DFT results

LiHSe (space group Ama2) was studied in PET-OMAD-S (machine-learned potential) (remark: doubtful: it relaxed to a cell whose proportions differ from the given one's by over 8%; without LO-TO splitting), where its ω_max(Γ) equals 2224 cm⁻¹.
CuSbS3 (space group R-3) was studied in r2SCAN+rVV10, where its electron density-of-states effective mass equals 0.14 m_e, its NC (300 K) equals 1.4e+18 cm⁻³, its energy difference between the first and second conduction bands equals 0.52 eV, its valence-band hole effective mass equals 0.79 m_e, its hole density-of-states effective mass equals 3.4 m_e and its valence band effective density of states Nv at room temperature equals 1.6e+20 cm⁻³.